Within HSE06, sulvanite-type copper tantalum selenide (P-43m, #215) is found to have a total magnetic moment per atom of 0.0 μB per atom.
NaCo4S5 (R-3m, #166) was studied in r2SCAN, where its total magnetic moment per atom equals 0.0 μB per atom.
MgTi2B6 (R-3m) was studied in PBE, where its total magnetic moment per atom equals 0.0 μB per atom.
Within r²SCAN+rVV10, sodium tetrabromoaluminate (Cmcm, #63) is found to have a total magnetic moment per atom of 0.0 μB per atom.
Within r²SCAN+rVV10, Li2AuI3 (P-42m, #111) is found to have a total magnetic moment per atom of 0.0 μB per atom.
AgPbBr3 (R3c) was studied in r²SCAN+rVV10, where its total magnetic moment per atom equals 0.0 μB per atom.
Within r²SCAN+rVV10, CsAuS3 (C2/m, #12) is found to have a total magnetic moment per atom of 0.0 μB per atom.
Within r2SCAN, TaVN2 (P-6m2, #187) is found to have a total magnetic moment per atom of 0.0 μB per atom.